Computed values

Task: estimate the r²SCAN result for the (10-11) face of samarium chromium germanide SmCrGe3 [P63/mmc] (top layer a half-occupied layer of Cr, then Sm).
Answer: displacement of surface chromium atoms away from the middle of the slab -0.26 Å

Q: What does r²SCAN give for the (11-20) face of thulium molybdenum selenide TmMo6Se8 [R-3] (top layer Se, then Se and Mo)?
A: The displacement of surface selenium atoms away from the middle of the slab is 0.05 Å.

Task: estimate the r²SCAN result for the (101) face of zirconium nickel germanide ZrNiGe [Pnma] (top layer Ge, then Zr).
Answer: displacement of surface germanium atoms away from the middle of the slab -0.27 Å

Q: What does r²SCAN give for the (010) surface of Y3Pd2Si3 [Cmcm] (ending in 2 Y over 2 Si)?
A: The displacement of surface yttrium atoms away from the middle of the slab is -0.15 Å.